intermetallic RuRh8 [I4/mmm]; r2SCAN meta-GGA; magnetic moment per atom: 0.00 μ_B/atom
Zr2Ni2IrPtAl2 [P-4m2]; r2SCAN meta-GGA; magnetic moment per atom: 0.00 μ_B/atom
calcium manganese lead germanide Ca2Mn4PbGe3 [Amm2], on the lattice of Ba2Mn4PbGe3; DFT-LDA; magnetic moment per atom: 0.86 μ_B/atom
intermetallic Hf6Fe5Zn [Immm]; r2SCAN meta-GGA; magnetic moment per atom: 0.00 μ_B/atom
barium magnesium antimonide BaMg2Sb2 [P-3m1]; r²SCAN+rVV10; magnetic moment per atom: 0.00 μ_B/atom
cesium scandium neptunium sulfide Cs3Sc3NpS8 [R-3m]; r²SCAN+rVV10; magnetic moment per atom: 0.00 μ_B/atom
NiIrSe4 [P2/m]; r²SCAN+rVV10; magnetic moment per atom: 0.00 μ_B/atom
yttrium nickel arsenide Y3Ni4As4 [Immm]; r2SCAN meta-GGA; magnetic moment per atom: 0.00 μ_B/atom
CaMgMnN2 [P-3m1]; r2SCAN meta-GGA; magnetic moment per atom: 0.00 μ_B/atom
AgSeS2O8 [C2/m]; r²SCAN+rVV10; magnetic moment per atom: 0.00 μ_B/atom
sodium hafnium selenide NaHfSe2 [R-3m]; r2SCAN meta-GGA; magnetic moment per atom: 0.00 μ_B/atom
potassium lithium copper fluoride KLi4Cu3F12 [Im-3]; r2SCAN meta-GGA; magnetic moment per atom: 0.10 μ_B/atom
Ge2Te3 [R-3m]; vdW-DF-cx; magnetic moment per atom: 0.00 μ_B/atom
barium tantalum oxide BaTa2O6 [Imma]; r2SCAN meta-GGA; magnetic moment per atom: 0.00 μ_B/atom
intermetallic CoNi3Al2 [Pmmm], spins 120° spiral; DFT-LDA; magnetic moment per atom: 0.00 μ_B/atom
CaCu3Ti4O12 [Im-3]; HSE06 hybrid DFT; magnetic moment per atom: 0.00 μ_B/atom
lead ruthenium bismuth oxide Pb2RuBiO6 [Fm-3m], on the lattice of Ba2RuBiO6; HSE06 hybrid DFT; magnetic moment per atom: 0.30 μ_B/atom
intermetallic Nb3In [P4/mmm]; r2SCAN meta-GGA; magnetic moment per atom: 0.00 μ_B/atom
intermetallic MgSc2Co [P4/mmm]; HSE06 hybrid DFT; magnetic moment per atom: 0.26 μ_B/atom
barium calcium ruthenium selenide Ba2CaRuSe6 [I4/m], +2.4% biaxial strain in the (001) plane, other dimensions held; r2SCAN meta-GGA; magnetic moment per atom: 0.11 μ_B/atom
Sr2ScF7 [P21/c]; r2SCAN meta-GGA; magnetic moment per atom: 0.00 μ_B/atom
sodium lithium plutonium oxide Na3Li2PuO6 [C2/m]; r2SCAN meta-GGA; magnetic moment per atom: 0.08 μ_B/atom
Ba3Lu2O6 [Cmce]; r2SCAN meta-GGA; magnetic moment per atom: 0.00 μ_B/atom
intermetallic Fe2Co2PtNi [P4/mmm]; DFT-LDA; magnetic moment per atom: 1.67 μ_B/atom